Computed values

PET-OMat-S (machine-learned potential) run on TiHf2TaO8 (space group Pmmm) finished: cell volume (12 atoms) = 144.9 Å³, volume per atom = 12.07 Å³
PET-OMAD-S (machine-learned potential) run on TiN (space group #194) finished: cell volume = 36.85 Å³, number of atoms in the cell = 4
r²SCAN run on FePd6Au (space group #123) finished: cell volume = 119.7 Å³, number of formula units Z = 1, volume per atom = 14.96 Å³
LDA run on MgAgInSn (space group #8) finished: cell volume (Z = 2) = 184.8 Å³, volume per atom = 23.11 Å³
PET-OMat-S (machine-learned potential) run on YZrRu2Cu2 (space group P3m1) finished: cell volume = 200.7 Å³, number of atoms in the cell = 12
HSE06 run on Ti5Ni4CuGaGe4 (space group R3m) finished: cell volume (hexagonal axes, Z = 3) = 669.1 Å³
r2SCAN+rVV10 run on NaV2HTe2 (space group #123) finished: cell volume = 125.2 Å³, number of formula units Z = 1
PET-OMat-S (machine-learned potential) run on RbNaCdSe2 (space group #119) finished: cell volume (10 atoms) = 306.1 Å³, volume per atom = 30.61 Å³
r2SCAN+D3(BJ) run on SbTe2 (space group C2/m) finished: cell volume (Z = 8) = 817.2 Å³, volume per atom = 34.05 Å³
EAM (force field) run on TaMo2 (space group #139) finished: cell volume (Z = 2) = 97.78 Å³
GGA-PBEsol run on UNi2As2 (space group #129) finished: cell volume = 154.2 Å³, number of formula units Z = 2, volume per atom = 15.42 Å³
r²SCAN run on CsNpO4 (space group #129) finished: cell volume = 214.6 Å³, number of atoms in the cell = 12
GGA-PBE run on Ag2Se (space group #229) finished: cell volume = 2728 Å³, number of formula units Z = 12
r²SCAN run on KGaCr2O8 (space group #147) finished: cell volume (12 atoms) = 170.2 Å³
r²SCAN run on BaS2 (space group #139) finished: cell volume = 173.1 Å³, number of formula units Z = 2
r²SCAN run on SrYGaTe4 (space group P-1) finished: cell volume = 517.9 Å³, number of atoms in the cell = 14
r2SCAN+U run on RbPuO3(SeO3) (space group #1) finished: cell volume (Z = 1) = 176.9 Å³
r²SCAN run on rutile-type TaO2 finished: cell volume (Z = 2) = 70.28 Å³
PET-OMAD-S+D3(BJ) (machine-learned potential) run on ordered Ge0.125Si0.875C (space group #6) finished: cell volume (16 atoms) = 165.6 Å³, volume per atom = 10.35 Å³
TPSS run on LuScGe2 (space group #38) finished: cell volume (8 atoms) = 152.4 Å³
HSE06+D3 run on C28H26Sn2 (space group #2) finished: cell volume (Z = 1) = 602.7 Å³
LDA run on MgZnCdO3 (space group #8) finished: cell volume = 305.6 Å³, number of atoms in the cell = 24
r²SCAN run on SrRh2Ga3 (space group #63) finished: cell volume = 448.1 Å³, number of formula units Z = 4
r2SCAN+rVV10 run on ordered InTe0.5Se0.5 (space group #187) finished: cell volume (8 atoms) = 259.7 Å³